orthorhombic TlSH [Cmcm]
functional: r2SCAN shifted to the HSE06 gap
theoretical energy difference ΔE (absorption onset minus band gap): 0.54 eV
lowest photon energy with direct absorption coefficient α_dir ≥ 10 μm⁻¹: 2.99 eV
α_direct at λ = 589 nm: 1.3 per μm
photovoltaic efficiency limit of a 0.5 μm film from direct optical transitions: 16.9 %

rhombohedral GaAlP2 [R3m], V_P, Wyckoff site 3a, (x, y, z) = (0, 0, 0.62), atomic chemical potentials minimizing the defect formation energy
functional: r2SCAN with HSE06 band edges
remark: further charges may be stable
charge-state +3 formation energy (EF at the VB maximum): 1.18 eV
charge-state +2 formation energy (EF at the VB maximum): 1.57 eV
charge-state +1 formation energy (EF at the VB maximum): 1.88 eV
charge-state 0 formation energy (EF at the VB maximum): 3.09 eV
charge-state -1 formation energy (EF at the VB maximum): 4.36 eV
charge-state -2 formation energy (EF at the VB maximum): 6.47 eV

KCoGaF6 [P312]
functional: DFT (r2SCAN)
maximum atom-resolved spin moment: 2.746 μ_B

delta-AlO(OH) [Pmn21]
functional: DFT (PBE)
C33: 306 GPa
C44: 149 GPa
C66: 116 GPa

rhombohedral K2Ni(CO3)2 [R-3m]
functional: r2SCAN+U
ΘCW: -57 K

La3Pd2Zn2Si4 [Immm]
functional: DFT (r2SCAN)
K0: 96 GPa

orthorhombic K3Cu2Cl6 [Immm]
functional: hybrid DFT (HSE06)
maximum magnitude of the atomic-sphere moment μ(Cu): 0.31 μ_B

orthorhombic Sr4BiSbO [Cmcm]
functional: r2SCAN+rVV10
modulus of the antimony nuclear quadrupole coupling e²Qq/h: 50.7 MHz
maximum antimony nuclear quadrupole resonance (NQR) frequency: 14.4 MHz
O-site Vzz: 4.00 ×10²¹ V/m²
EFG asymmetry (O): 0.00
modulus of the oxygen nuclear quadrupole coupling e²Qq/h: 2.48 MHz
maximum oxygen nuclear quadrupole resonance (NQR) frequency: 0.743 MHz

ScAlTeO6 [P312]
functional: DFT (r2SCAN)
ρ: 5.04 g/cc
E_hull (compound itself excluded from the hull): 24 meV atom⁻¹
cohesive energy (E_coh): 5.51 eV per atom

trigonal Cs3BaMg2F9 [P-3m1]
functional: DFT (r2SCAN)
NN Mg–F separation: 1.99 Å
NN Ba–F separation: 2.54 Å
NN Cs–F separation: 3.06 Å

tetragonal Ca2Pt3Ga4Ge [P-4m2]
functional: DFT (r2SCAN)
NN Pt–Ga separation: 2.46 Å
NN Ga–Ge separation: 2.58 Å
NN Ca–Ga separation: 3.21 Å

monoclinic Rb4ThMo4O16 [C2/c], V_Rb, 8f lattice site located at 0.23, 0.25, 0.65
functional: r2SCAN with HSE06 band edges
no-phonon line energy for electron trapping by the defect in charge state 0: 3.74 eV
Franck–Condon shift for electron capture at charge 0: 1.78 eV
mean phonon energy ħω for electron capture at q = 0: 51 meV
classical barrier for nonradiative electron capture in the 0 charge state: 0.54 eV
emission peak energy for radiative electron capture in charge state 0: 1.96 eV
PL band width W(300 K) for electron capture by the 0 state: 0.82 eV

zinc-blende BAs, zinc–vacancy pair moving on the boron sublattice, charge state -4
functional: DFT (r2SCAN)
remark: The guest and the vacancy have formal charges of one sign, so they may repel, and be kept together only by the definition; In r2SCAN a form with the empty site further from the guest, or the host further rearranged, lies up to 0.2 eV below the lowest compact form; The r2SCAN search in 216 sites also met a path whose top is at only about 3.1 eV; this method missed its lab check
3D migration barrier: 3.75 eV

orthorhombic BaCe2ZnN4 [Cmcm]
functional: DFT (r2SCAN)
Bader partial charge averaged over Ba sites: 1.41 e
Bader partial charge averaged over Ce sites: 2.01 e
Bader partial charge averaged over Zn sites: 0.93 e
Bader partial charge averaged over N sites: -1.59 e

rhombohedral Tb7PtI12 [R-3]
functional: hybrid DFT (HSE06)
remark: 4f levels left out
theoretical VBM–CBM gap: 0.45 eV

L10 FePt [P4/mmm]
functional: DFT (r2SCAN)
(s11 + s12) at T = 0 K: 3.45 1/TPa
elastic compliance constant s13 at T = 0 K: -1.86 1/TPa
elastic compliance constant s33 at T = 0 K: 5.22 1/TPa